Computed values

ZrMoVN₃ [Imm2] | PET-OMat-S (machine-learned potential) | lowest optical phonon at the zone centre (negative if imaginary) -298.0 cm⁻¹
HgSbAs [R3m] | r²SCAN+rVV10 | elastic constant (C11) 59.5 GPa | elastic constant (C12) 25.6 GPa | elastic constant (C13) 14.0 GPa | elastic constant (C33) 12.4 GPa | elastic constant (C44) 9.0 GPa | elastic constant (C14) 2.6 GPa
ZrCoSn [F-43m] | r2SCAN | colour CIELAB (L*) 73 | colour CIELAB (a*) 0.00 | colour CIELAB (b*) 0.00 | colour CIELAB (C*) 0.00
CSi₇ [P4̄m2], -3% [110] uniaxial strain | GFN1-xTB (tight binding) | volume 19 Å³ per atom